Computed values

According to r2SCAN+U, RbNi$_{4}$(PO$_{4}$)$_{3}$ (space group Pnnm) has a conventional cell volume of 960.0 Å³ and a number of formula units Z of 4. At the PBEsol level, V$_{2}$O$_{5}$ (space group Pmm2) shows a unit-cell volume of 146.1 Å³, a number of formula units Z of 2 and a volume per atom of 10.44 Å³. At the r2SCAN level, NaGeBi (space group P6$_{3}$mc) shows a unit cell volume of 177.4 Å³ and a number of formula units Z of 2. According to PET-MAD-S 1.6 (machine-learned potential), δ-Ga$_{2}$O$_{3}$ has a unit-cell volume of 795.8 Å³, a number of formula units Z of 16 and a volume per atom of 9.948 Å³. At the PET-MAD-S 1.6 (machine-learned potential) level, Ca$_{4}$Nb$_{4}$SnGe$_{3}$ (space group Amm2) shows a volume of the unit cell (24 atoms) of 547.3 Å³. At the r2SCAN level, EuBi2O4Cl (space group P4/mmm) shows a cell volume V (8 atoms) of 136.7 Å³ and a volume per atom of 17.09 Å³. At the r2SCAN level, Ti2CoSi2 (space group C2/m) shows a unit-cell volume of 275.6 Å³ and a number of atoms in the cell of 20. At the r2SCAN level, BaZnIn$_{6}$ (space group P4/mmm) shows a unit cell volume of 221.3 Å³, a number of atoms in the cell of 8 and a volume per atom of 27.66 Å³. According to r2SCAN, spinel CdIn$_{2}$O$_{4}$ has a unit-cell volume of 779.0 Å³ and a number of atoms in the cell of 56. According to PBE, L12 Ni$_{3}$Pt (space group Pm$\bar{3}$m) has a unit cell volume of 48.82 Å³ and a number of formula units Z of 1. According to PBEsol, InGa$_{4}$Al$_{3}$As$_{8}$ (space group Pm) has a cell volume V (16 atoms) of 373.9 Å³. At the PBEsol level, chalcopyrite AgTlSe$_{2}$ shows a conventional cell volume of 454.4 Å³, a number of atoms in the cell of 16 and a volume per atom of 28.40 Å³. According to PBEsol, BaCu$_{3}$B$_{2}$ (space group P6/mmm) has a volume of the conventional unit cell (Z = 1) of 78.24 Å³. At the r2SCAN level, PbGe$_{5}$ (space group P3m1) shows a volume of the conventional unit cell (6 atoms) of 154.5 Å³. At the PBEsol level, UBi2O6 (space group P-3m1) shows a conventional cell volume of 123.4 Å³ and a number of atoms in the cell of 9. According to r2SCAN, TiNi$_{2}$Si$_{2}$Bi (space group Pmn2$_{1}$) has a volume of the unit cell of 786.7 Å³ and a number of formula units Z of 8.